Al8Si (I4/mmm) was studied in r²SCAN, where its temperature coefficient of resistivity at room temperature equals 0.39 % per K, its electrical resistivity at 77 K equals 0.48 μΩ-cm, its 8 nm wire resistivity at room temperature along the best of three axes equals 12 μΩ-cm, its current-weighted electron mean free path at room temperature equals 15 nm, its Drude lifetime τ_D at room temperature equals 9.5 fs and its carrier thermal conductivity at room temperature according to the Wiedemann–Franz law equals 170 W m-1 K-1.
Within r²SCAN, MgHf2Co2Ir2Al (P-4m2) is found to have a maximum local spin magnetic moment μ_spin within a sphere of 1.29 μ_B and a stabilization energy of the best altermagnetic state over the best competing magnetic state of -0.6 meV per magnetic atom.
Within HSE06, Sc on Al's site next to a vacancy of N in wurtzite AlN (P63mc) (remark: at or just beyond a band edge in HSE06) is found to have a (−2/−3) triple acceptor level above the valence band of 5.70 eV and a (−2/−3) triple acceptor level below the conduction band of -0.10 eV.
Cu3(SeO3)2F2 (C2/m) was studied in r2SCAN+rVV10, where its shortest Se–O distance equals 1.67 Å, its shortest Cu–F distance equals 1.85 Å and its shortest Cu–O distance equals 1.93 Å.
The neutral Sr vacancy in Sr4Fe4O11 (Cmmm) (Wyckoff position 2b (0.5, 0, 0), in the Sr-rich limit) was studied in r2SCAN+U, where its net moment change equals 0.0 μ_B.
Within HSE06, BaCa2AgF8 (P-1) is found to have a calculated direct band gap of 3.18 eV.
Within PBEsol+DMFT, HfTiSn2C4 (P3m1) (-3% biaxial strain in the (11-20) plane) is found to have a maximum PM-phase persistent d-shell moment of 0.055 μ_B and a max. d-shell μ_inst of 1.449 μ_B.
Within LDA, Sc3GaN (Pm-3m) is found to have a density of states within about 0.4 eV of the Fermi energy of 0.411 states/eV per atom.
Ba2ZnGe2O7 (P-42_1m) was studied in r²SCAN, where its E(VB) − E(VB−1) equals 0.08 eV.
BaCaP4O12 (P21/c) was studied in r²SCAN, where its convex hull distance ΔE_hull equals 0.0 meV atom⁻¹, its E_coh per atom equals 5.61 eV per atom and its calculated density equals 3.20 g/cm3.
La2InSb (Cmcm) was studied in r2SCAN+rVV10, where its elastic constant C11 equals 86.9 GPa, its elastic constant C12 equals 32.0 GPa, its elastic constant C13 equals 48.2 GPa, its elastic constant C22 equals 89.7 GPa, its elastic constant C23 equals 23.2 GPa and its elastic constant C33 equals 88.9 GPa.
Within r²SCAN, Ti5CuSb3 (P6_3/mcm) is found to have an electric field gradient V_zz at Cu of -0.80 ×10²¹ V/m², a η_Q(Cu) of 0.00, a Cu quadrupolar coupling constant C_Q (absolute value) of 4.27 MHz, a highest-frequency Cu NQR line of 2.13 MHz, an electric field gradient V_zz at Sb of -6.17 ×10²¹ V/m² and a η_Q(Sb) of 0.87.